DFT-r2SCAN run on Na3UTi2S6 in C2/m finished: DOS at EF with SOC = 0.35 per eV per atom